Calculated properties

Cr2CoB2 (space group Cmmm)
functional: r²SCAN
E above hull: 39 meV per atom
atomisation energy per atom: 5.12 eV/atom
total density of states (TDOS) at EF: 0.43 per eV per atom
γ_band: 5.10 mJ/(mol K²)
mass per unit volume: 6.77 g/cm3

rhombohedral SbO2 (space group R3m, rhombohedral)
functional: r²SCAN, harmonic, at constant volume
constant-volume heat capacity at 298 K (r2SCAN, harmonic approximation): 2.30 k_B per atom
experiment: Sb2O4 (phase not stated): heat capacity = 114.68 J/(mol K) (298 K)

orthorhombic La4Au2O (space group Cmce, orthorhombic)
functional: r²SCAN
E above hull: 38 meV per atom
atomisation energy per atom: 5.00 eV/atom
total density of states (TDOS) at EF: 0.86 per eV per atom
γ_band: 14.21 mJ/(mol K²)
mass per unit volume: 8.41 g/cm3
formation energy with SOC: -1.393 eV/atom

SrLaSi3 (space group Cmcm)
functional: r²SCAN
E above hull: 25 meV per atom
atomisation energy per atom: 4.56 eV/atom
total density of states (TDOS) at EF: 0.46 per eV per atom
γ_band: 5.45 mJ/(mol K²)
mass per unit volume: 4.33 g/cm3

monoclinic NbAl6 (space group C2/m, monoclinic), uniaxial strain ∥ [001]: +1.6%
functional: PBEsol+DMFT
linear specific heat coefficient γ: 8.162 mJ/(mol K²)

Pd3Bi:Au,In (2 Au_Pd per 24 Pd sites, 2 In_Bi per 8 Bi sites)
functional: r²SCAN
volume change relative to the constituent elements: -13.90 %
heat of formation (ΔH_form): -0.2982 eV/atom
energy above the convex hull of competing phases: 0.0090 eV/atom

rhombohedral K2AgSn3S8 (space group R3m, rhombohedral)
functional: r²SCAN+rVV10
E above hull: 51 meV per atom
atomisation energy per atom: 3.54 eV/atom
total density of states (TDOS) at EF: 0.14 per eV per atom
γ_band: 4.8 mJ/(mol K²)
mass per unit volume: 3.50 g/cm3
formation energy with SOC: -0.675 eV/atom

orthorhombic CoPt (space group Pmma, orthorhombic), under 20 GPa pressure
functional: PBEsol+DMFT
linear specific heat coefficient γ: 30.04 mJ/(mol K²)